Computed values

When MnTiSb2O8 (No. 65) is calculated with r2SCAN+U, the rate of change of the band gap with pressure is 3.2 meV/GPa, the calculated dE_g/d ln V is -0.59 eV, the calculated V(∂Eg^dir/∂V) is -0.30 eV, the logarithmic volume derivative of the magnetic moment is 0.10 and the bulk modulus is 184 GPa.